SnBeAsP (Cc), n-type conduction by r2SCAN + spin-orbit coupling (remark: The undoped crystal's own electrons and holes change the coefficient by 10 μV/K or more up to 10¹⁸ per cm³ at 900 K, and the second set's often at heavier doping and lower temperature too. Those values hang on the gap, and on giving electrons and holes the same relaxation time. r2SCAN usually makes a gap too narrow. HSE06 gives these bands a gap of 1.34 eV) → highest power factor over relaxation time (with a coefficient of at least 100 microvolt per K, 300 K) 7.1 ×10¹⁰ W/(m K² s), highest power factor over relaxation time (with a coefficient of at least 100 microvolt per K, 600 K) 25 ×10¹⁰ W/(m K² s)
C₁₄H₁₆N₆O₂ (Cc) by HSE06 → calculated band gap 3.57 eV
Cu₃PdBa₂Sb₄ (P4̄m2) by r2SCAN (remark: doubtful) → density of states within about 0.4 eV of the Fermi level 0.370 states/eV per atom
RaSrHfSnO6 (F-43m) by r2SCAN → mean Bader charge (Ra) 1.60 e, mean Bader charge (Sr) 1.65 e, mean Bader charge (Hf) 2.68 e, mean Bader charge (Sn) 2.57 e, mean Bader charge (O) -1.42 e
I-43m Li3NbO4(100) on Fm-3m CaS(100) by r2SCAN+rVV10 with HSE06 band edges → valence offset (film less substrate) -2.05 eV, conduction offset (film less substrate) 0.04 eV
ordered Cd₀.₂Hg₀.₄Zn₀.₄Se (R3m), 25% unlike-species pairs, R3m ordering by HSE06 (remark: doubtful: it includes the strain energy of another functional's geometry) → energy relative to the R3m order with 0% unlike pairs -0.835 meV/atom
(112̄0) AgBa₂LiP₂ surface (P6̄m2), d_slab = 11.1 Å by rev-vdW-DF2 → surface ionization energy 3.47 eV
Ca3In2Si3O12 (Ia-3d), Li on Ca's site by DD-RSH-CAM (remark: further charges may be stable) → transition level above valence band (0/-1) 2.48 eV, transition level below conduction band (0/-1) 5.05 eV
Ga₂MnBr₄Cl₄ (C2/m) by r2SCAN+U+rVV10 → energy of formation -1.20 eV per atom
KNbO₇Se₂ (Cmc2₁) by HSE06 → calculated least direct gap 4.42 eV, calculated band gap with spin-orbit coupling 4.38 eV
PtCu₂O₅ (C2/c) by r2SCAN → calculated band gap 0.00 eV
high-temperature Ir₂LaSi₂ by PBEsol + spin-orbit coupling → plasma energy (a) 4.3 eV, plasma energy (c) 1.7 eV
ordered LaGe₀.₂₅Si₀.₇₅ (Pmm2) by r2SCAN → volume 26.2 Å³ per atom
TlCeFeS3 (Cmcm) by r2SCAN+rVV10 → nearest neighbours (Fe–S) 2.31 Å, nearest neighbours (Ce–S) 2.80 Å, nearest neighbours (Tl–S) 3.26 Å
ZnCeCsTe₃ (Cmcm) by r2SCAN+rVV10 → energy above hull 0.0 meV/atom, cohesive energy 3.70 eV/atom, density 5.31 g/cm³, formation energy with spin-orbit coupling -1.301 eV/atom
SrBa₂As₂ (P3̄m1) by LDA → lowest optical phonon at the zone centre (negative if imaginary) 71.08 cm⁻¹